Simulation summary

Compound  Symmetry  System  Method  Maximum power factor divided by relaxation time at 300 K [×10¹⁰ W/(m K² s)]  Maximum power factor divided by relaxation time at 600 K [×10¹⁰ W/(m K² s)]  Maximum power factor divided by relaxation time at 900 K [×10¹⁰ W/(m K² s)]
ZnHfN2  I41/amd  holes  r2SCAN + SOC  16  43  68